First-principles data

compound, space group, method, remark, result
Tl2C2O4, Pbam, r2SCAN+rVV10, -, unit cell volume 244.0 Å³; number of atoms in the cell 16
VAu3, I4/mmm, r2SCAN+rVV10, not the ground state, unit cell volume (Z = 2) 133.2 Å³
Pd, -, GFN1-xTB (tight binding), -, unit cell volume 63.21 Å³; number of atoms in the cell 4; volume per atom 15.80 Å³
FeAuF6, R-3, PBEsol, doubtful: two programs disagree under PBEsol, "unit cell volume (hexagonal axes, 24 atoms) 353.2 Å³"
CdPbSn2S3Se, Pm, PET-OMAD-S (machine-learned potential), -, unit cell volume (8 atoms) 191.0 Å³; volume per atom 23.88 Å³
Ba2Sb, Fm-3m, LDA, -, unit cell volume 518.1 Å³; number of atoms in the cell 12
UAgSn, P63/mmc, PBEsol, -, unit cell volume (6 atoms) 126.6 Å³
Ca2Cu12Zn5, R-3m, r2SCAN, -, unit cell volume (hexagonal axes) 805.4 Å³; number of atoms in the cell 57
CsRbHBr, R3m, r2SCAN+D3(BJ)-ATM, -, unit cell volume (hexagonal axes) 439.4 Å³; number of atoms in the cell 12; volume per atom 36.62 Å³
LiSrSbS3, P21/c, PET-OMat-S (machine-learned potential), -, unit cell volume 600.8 Å³; number of atoms in the cell 24
double half-Heusler Ti2Ni2InSb, -, r2SCAN, -, unit cell volume (24 atoms) 411.5 Å³
Mn2WO7, P3, r2SCAN+U+rVV10, -, unit cell volume 601.8 Å³; number of atoms in the cell 60; volume per atom 10.03 Å³
Li4AgCl3Br2, Immm, PBEsol, -, unit cell volume 373.8 Å³; number of atoms in the cell 20; volume per atom 18.69 Å³
Ti2Si3, P63/mmc, LDA, -, unit cell volume 157.5 Å³; number of atoms in the cell 10
Pd3Cu3Sn2, Pmmm, HSE06, -, unit cell volume (8 atoms) 121.6 Å³
Ti, Im-3m, PBEsol, -, unit cell volume (2 atoms) 32.99 Å³; volume per atom 16.49 Å³